Computed values

formula, space group, method, result
orthorhombic AgCuAu2, Pmm2, BEEF-vdW, volume of the conventional unit cell (4 atoms) 68.78 Å³
Ba5(BO3)3F, Pnma, DFT-PBEsol, volume of the conventional unit cell (Z = 4) 1142 Å³